{"compound": "orthorhombic Sr2FeNbO6 (strontium iron niobate)", "space_group": "Cmmm", "method": "r²SCAN+U", "unit cell volume (Z = 4) [Å³]": 506.4}
{"compound": "monoclinic CeCmO4", "space_group": "P2_1/m", "method": "r²SCAN", "unit-cell volume (12 atoms) [Å³]": 151.1}
{"compound": "tetragonal intermetallic Fe2PtMnNi4", "space_group": "P4/mmm", "method": "r²SCAN", "unit cell volume (Z = 1) [Å³]": 96.17}
{"compound": "tetragonal intermetallic Y3Zn", "space_group": "P4/mmm", "method": "DFT-LDA", "cell volume V (4 atoms) [Å³]": 101.2, "volume per atom [Å³]": 25.31}
{"compound": "HgZn3O4", "space_group": "P21", "method": "r²SCAN+rVV10", "cell volume [Å³]": 204.0, "number of atoms in the cell": 16}
{"compound": "cubic intermetallic LiZrPdIn", "space_group": "F-43m", "method": "HSE", "volume of the conventional unit cell [Å³]": 274.2, "number of atoms in the cell": 16, "volume per atom [Å³]": 17.14}
{"compound": "In4PAs2Sb", "space_group": "P-4m2", "method": "r²SCAN", "unit-cell volume (8 atoms) [Å³]": 234.9}
{"compound": "Tl2CuCdScTe4", "space_group": "C2/m", "method": "r²SCAN", "cell volume V (36 atoms) [Å³]": 1103}
{"compound": "tetragonal intermetallic Ta2Ru", "space_group": "I4/mmm", "method": "r²SCAN", "unit cell volume [Å³]": 98.88, "number of formula units Z": 2, "volume per atom [Å³]": 16.48}
{"compound": "KIrCl4F2", "space_group": "C2/c", "method": "r²SCAN", "unit-cell volume (Z = 4) [Å³]": 821.8}
{"compound": "trigonal ordered CdSe0.25Te0.75", "space_group": "P3m1", "method": "GGA-PBE", "unit cell volume (8 atoms) [Å³]": 277.0}
{"compound": "tetragonal intermetallic PtHg2", "space_group": "P4/mmm", "method": "r²SCAN", "volume of the conventional unit cell (Z = 1) [Å³]": 67.02, "volume per atom [Å³]": 22.34}
{"compound": "NaCl (table salt)", "method": "PBEsol+D3(BJ)", "unit-cell volume [Å³]": 167.5, "number of formula units Z": 4}
{"compound": "rhombohedral BaCo(PO4)2", "space_group": "R-3", "method": "r²SCAN+U", "volume of the unit cell (hexagonal axes) [Å³]": 436.7, "number of atoms in the cell": 36}
{"compound": "triclinic CH7Ga3O", "space_group": "P-1", "method": "rVV10", "cell volume [Å³]": 348.0, "number of formula units Z": 2}
{"compound": "trigonal GaGeSb", "space_group": "P-3m1", "method": "r²SCAN+rVV10", "unit cell volume [Å³]": 159.8, "number of atoms in the cell": 6}
{"compound": "tetragonal intermetallic CoNi2Cu", "space_group": "P4/mmm", "method": "r²SCAN", "cell volume (Z = 1) [Å³]": 43.05, "volume per atom [Å³]": 10.76}
{"compound": "monoclinic lutetium scandium tin oxide (LuSc2Sn3O6)", "space_group": "C2/m", "method": "GGA-PBEsol", "cell volume V [Å³]": 365.4, "number of atoms in the cell": 24, "volume per atom [Å³]": 15.23}
{"compound": "rhombohedral PbTiO3 (PTO)", "space_group": "R3m", "method": "r²SCAN+rVV10", "unit cell volume (hexagonal axes) [Å³]": 184.0, "number of atoms in the cell": 15, "volume per atom [Å³]": 12.27}
{"compound": "tetragonal intermetallic TiRuNiAl", "space_group": "P4mm", "method": "MACE-MPA-0 (machine-learned potential)", "unit cell volume (4 atoms) [Å³]": 54.10}
{"compound": "monoclinic Bi4Ge5IrO18", "space_group": "Pm", "method": "r²SCAN", "cell volume (28 atoms) [Å³]": 417.2}
{"compound": "tetragonal intermetallic Sc2HfLi", "space_group": "P4/mmm", "method": "r²SCAN", "unit cell volume [Å³]": 92.28, "number of formula units Z": 1, "volume per atom [Å³]": 23.07}
{"compound": "tetragonal barium palladium gallium germanide (Ba2PdGa3Ge4)", "space_group": "P-4m2", "method": "r²SCAN", "unit cell volume [Å³]": 222.7, "number of formula units Z": 1, "volume per atom [Å³]": 22.27}
{"compound": "hexagonal intermetallic MoCo5", "space_group": "P-62m", "method": "GGA-PBEsol", "unit cell volume [Å³]": 65.15, "number of atoms in the cell": 6, "volume per atom [Å³]": 10.86}
{"compound": "orthorhombic intermetallic PdAuCuIn", "space_group": "Pmmm", "method": "TPSS", "volume of the conventional unit cell [Å³]": 63.98, "number of formula units Z": 1}
{"compound": "tetragonal manganese iridium oxide (MnIrO4)", "space_group": "I4_1md", "method": "r²SCAN", "unit cell volume [Å³]": 238.6, "number of formula units Z": 4, "volume per atom [Å³]": 9.940}
{"compound": "hexagonal intermetallic Sc5TiAl3", "space_group": "P6_3/mcm", "method": "r²SCAN", "cell volume [Å³]": 371.0, "number of atoms in the cell": 18}
{"compound": "tetragonal strontium palladium fluoride (SrPdF4)", "space_group": "I4/mcm", "method": "r²SCAN", "cell volume V (24 atoms) [Å³]": 362.6}
{"compound": "orthorhombic barium aluminum germanide (Ba3Al2Ge3)", "space_group": "Cmcm", "method": "r²SCAN", "unit cell volume [Å³]": 928.3, "number of formula units Z": 4}
{"compound": "η-Fe5Si3", "method": "r²SCAN", "unit cell volume (Z = 2) [Å³]": 182.7}
{"compound": "monoclinic tantalum niobium carbide (TaNbC2)", "space_group": "C2/m", "method": "PET-OMAD-S (machine-learned potential)", "cell volume [Å³]": 263.8, "number of formula units Z": 6}
{"compound": "hexagonal barium nickel zinc arsenide (Ba2NiZnAs2)", "space_group": "P-6m2", "method": "PET-OMat-S (machine-learned potential)", "cell volume V (Z = 1) [Å³]": 157.3}